DFT results

| Compound | Symmetry | Case | Method | Remark | Result |
|---|---|---|---|---|---|
| Pd12Mn3Ta | P4/mmm | - | r2SCAN | - | magnetization M 0.89 μB per atom |
| MnPd2PtO6 | Cmmm | -0.75% biaxial strain in the (001) plane | LDA+U | - | computed electronic band gap 0.00 eV |
| Zn4Ni2La | P4_2/mnm | - | r2SCAN | - | volume 15.7 Å³ per atom |
| ZnCd2SeTe2(100) slab | I-4m2 | 8.8 Å thick film | rVV10 | - | computed E_g (direct) 1.143 eV |
| Ga2IrSr | Cmcm | 193Ir Mössbauer spectroscopy | r2SCAN | - | chemical isomer shift of Ir relative to iridium metal 0.80 mm/s |
| CuNiCa2 | R3m | - | r2SCAN+rVV10 | - | Ca 3d contribution to N(E_F) in states per eV per Ca atom 0.43; Ni 3d contribution to N(E_F) in states per eV per Ni atom 0.65; Cu 3d contribution to N(E_F) in states per eV per Cu atom 0.15 |
| WZn3N4 | Pmn2_1 | C replacing N (C(N)), 4b site (0.24, 0.67, 0.62) | r2SCAN with HSE06 band edges | further charges may be stable | (-/0) acceptor level above the valence band 1.06 eV; (-/0) acceptor level below the conduction band 2.78 eV |
| AsTeSe | C2/m | - | r2SCAN with spin–orbit coupling | The undoped crystal's own electrons and holes change the coefficient by 10 μV/K or more up to 10¹⁹ per cm³ at 600 K and up to 10¹⁹ at 900 K, and the second set's often at heavier doping and lower temperature too. Those values hang on the gap, and on giving electrons and holes the same relaxation time. r2SCAN usually makes a gap too narrow. HSE06 gives these bands a gap of 0.43 eV | S (undoped, highest-σ direction, 300 K) 209 μV K⁻¹; S (undoped, highest-σ direction, 600 K) 205 μV K⁻¹; S (undoped, highest-σ direction, 900 K) 175 μV K⁻¹; 300 K undoped thermopower along the axis of second-highest σ 144 μV K⁻¹; 600 K undoped thermopower along the axis of second-highest σ 94 μV K⁻¹; 900 K undoped thermopower along the axis of second-highest σ 116 μV K⁻¹ |
| C14H15Br2NO | P-1 | - | r2SCAN+rVV10 | - | Bader partial charge averaged over C sites 0.15 e; Bader partial charge averaged over H sites 0.04 e; Bader partial charge averaged over O sites -1.26 e; Bader partial charge averaged over N sites -1.28 e; Bader partial charge averaged over Br sites -0.09 e |
| Ga2NbTi3 | P-3m1 | - | r2SCAN | - | magnetization M 0.00 μB per atom |
| Y2Ba3O5F2 | I4/mmm | - | r2SCAN | - | m_e* (DOS) 0.57 m_e; conduction band effective density of states N_c at 300 K 1.1e+19 cm^-3; energy difference between the first and second conduction bands 0.05 eV; hole eff. mass 1.4 m_e; density-of-states mass m_d* for holes 4.7 m_e; N_v at 300 K 2.6e+20 cm^-3 |
| ZnCuLaP2 | P3m1 | - | HSE06 | - | computed min. direct gap 1.34 eV; computed band-gap energy (incl. SOC) 0.48 eV |